Simulation summary

crystal & symmetry & theory & result \\
\hline
EuMnBi2 & I4/mmm & r²SCAN+rVV10 & unit cell volume 451.8 Å³; number of formula units Z 4 \\
tetragonal Nb$_2$TiMo$_2$ intermetallic & I4/mmm, No. 139 & DFT-r2SCAN & unit-cell volume (10 atoms) 167.2 Å³ \\
cubic HfPd$_5$ intermetallic & F$\bar{4}$3m, No. 216 & DFT-PBE & unit cell volume 395.1 Å³; number of atoms in the cell 24; volume per atom 16.46 Å³ \\
orthorhombic titanium(II) selenide & Pnma, No. 62 & PET-OMAD-S (machine-learned potential) & volume of the unit cell 134.6 Å³; number of atoms in the cell 8; volume per atom 16.83 Å³ \\